First-principles data

crystal; space group; case; functional; remark; wire-grid polarization extinction ratio (PER) at 365 nm [dB]; transmittance of the wire-grid polarizer at 365 nm [%]; real part of the film's complex refractive index at 365 nm; Im(ñ) of the film at 365 nm
Sr3AuSi5; P-62m; gap: HSE06, wavelength: 365, period: 100, width: 30, height: 150; an index that was given by hand; with an index that was given by hand; 29.5; 66; 2.48; 2.65